DFT results

Compound	Symmetry	Method	Remark	Result
hexagonal YPtSi	P6̄m2	DFT (r2SCAN)	-	volume of the conventional unit cell (Z = 8) 457.2 Å³; volume per atom 19.05 Å³
monoclinic MnRh₃Sb₄	P2/m	r2SCAN+rVV10	-	volume of the conventional unit cell 155.1 Å³; number of formula units Z 1; volume per atom 19.39 Å³
hexagonal Na₃BO₃ (sodium orthoborate)	P6₃/m	DFT (r2SCAN)	-	volume of the conventional unit cell 168.8 Å³; number of atoms in the cell 14
monoclinic MnCoNi₁₀	C2/m	MACE-MPA-0 (machine-learned potential)	-	volume of the conventional unit cell 266.4 Å³; number of atoms in the cell 24; volume per atom 11.10 Å³
Mo3AlGa2Sb3	Fmm2	hybrid DFT (HSE06)	-	volume of the conventional unit cell 608.9 Å³; number of atoms in the cell 36
orthorhombic K₂Na₃SiP₃	Pnma	HSE06+D3	-	volume of the conventional unit cell (Z = 4) 844.9 Å³
monoclinic Ni₃Sn₂Bi₂	C2/m	DFT (r2SCAN)	-	volume of the conventional unit cell (Z = 2) 270.4 Å³
tetragonal Sn (tin)	P4/nmm	DFT-PBEsol	-	volume of the conventional unit cell (2 atoms) 55.10 Å³; volume per atom 27.55 Å³
monoclinic FePS₃ (iron phosphorus trisulfide)	C2/m	revTPSS	it relaxed far from the starting structure	volume of the conventional unit cell (20 atoms) 488.2 Å³
GaB3P4	P-43m	DFT-PBE	-	volume of the conventional unit cell (Z = 1) 110.6 Å³
Al2InGaO6	R3	DFT-PBE	-	volume of the conventional unit cell (hexagonal axes, 30 atoms) 301.9 Å³
tetragonal Ca₂HfZrO₆	P4/mmm	DFT-PBE	-	volume of the conventional unit cell (10 atoms) 140.4 Å³